Computed values

Formula, Symmetry, Method, Result
Mn3Pb, #194, DFT-PBEsol, cell volume 112.3 Å³; number of formula units Z 2; volume per atom 14.03 Å³
seifertite (SiO2), Pbcn, DFT (r2SCAN), cell volume V 91.92 Å³; number of atoms in the cell 12
Al2Cu2S2SeTe, #1, DFT (r2SCAN), volume of the conventional unit cell 339.3 Å³; number of formula units Z 2; volume per atom 21.21 Å³
Hg5S3Se2, R3m, PW91, volume of the conventional unit cell (hexagonal axes) 856.3 Å³; number of formula units Z 3; volume per atom 28.54 Å³